Task: estimate the r2SCAN result for NaPdAlF6 (P-31c).
Answer: distance between the nearest aluminum and fluorine atoms 1.82 Å, distance between the nearest palladium and fluorine atoms 2.18 Å and distance between the nearest sodium and fluorine atoms 2.32 Å

Q: What does r2SCAN give for CaAgF6 (P-1)?
A: The distance between the nearest silver and fluorine atoms is 1.91 Å and the distance between the nearest calcium and fluorine atoms is 2.27 Å.

Task: estimate the r2SCAN result for Y6Au5 (Immm).
Answer: distance between the nearest yttrium and gold atoms 3.02 Å

Q: What does r2SCAN give for Fe3Al2Si (P-3m1)?
A: The distance between the nearest iron and silicon atoms is 2.41 Å and the distance between the nearest iron and aluminum atoms is 2.42 Å.